r2SCAN+D3(BJ)-ATM gives niobium pentachloride [I4/m] a unit cell volume (Z = 2) of 317.8 Å³.

PBEsol gives Pb<sub>3</sub>HgS<sub>2</sub>Se<sub>2</sub> [R3m] a unit cell volume (hexagonal axes) of 612.7 Å³ and a number of atoms in the cell of 24.

PBE predicts that ScBa<sub>2</sub>BiO<sub>6</sub> [P4/mmm] has a unit cell volume (Z = 1) of 156.3 Å³ and a volume per atom of 15.63 Å³.

r2SCAN+rVV10 gives potassium tritelluride [Pmmn] a unit cell volume (10 atoms) of 387.2 Å³ and a volume per atom of 38.72 Å³.

r²SCAN predicts that SrCu<sub>2</sub>As<sub>2</sub> [I4/mmm] has a unit cell volume (10 atoms) of 189.6 Å³ and a volume per atom of 18.96 Å³.

PBE+U gives Ca<sub>2</sub>FeTl<sub>2</sub>O<sub>6</sub> [Cmce] a unit cell volume (44 atoms) of 638.0 Å³.

HSE06+D3 predicts that C<sub>5</sub>H<sub>10</sub>N<sub>2</sub>S<sub>2</sub> [C2/c] has a unit cell volume (76 atoms) of 692.4 Å³ and a volume per atom of 9.111 Å³.

PBEsol gives HfNbZnC [P-3m1] a unit cell volume of 120.7 Å³ and a number of formula units Z of 2.

r²SCAN predicts that Ga<sub>2</sub>SnS<sub>5</sub> [Imm2] has a unit cell volume (16 atoms) of 383.5 Å³.

BEEF-vdW predicts that strontium germanate [Pm-3m] has a unit cell volume (Z = 1) of 57.70 Å³.

r²SCAN predicts that Ta<sub>2</sub>SnSe<sub>4</sub> [Imm2] has a unit cell volume (Z = 2) of 335.7 Å³.

r2SCAN+rVV10 predicts that Rb<sub>2</sub>KTeH [P4/mmm] has a unit cell volume of 164.3 Å³ and a number of formula units Z of 1.

PBE gives TlCsI3 [Fm-3m] a unit cell volume (Z = 8) of 1989 Å³.

MS1 predicts that TaRuFe<sub>2</sub> [P4/mmm] has a unit cell volume (Z = 1) of 52.68 Å³.

r²SCAN predicts that NbVZr<sub>2</sub>Ti<sub>4</sub>As<sub>4</sub> [Amm2] has a unit cell volume (24 atoms) of 405.9 Å³.

HSE06+D3(BJ) gives NbOFBr<sub>2</sub> [C2] a unit cell volume (Z = 4) of 452.3 Å³.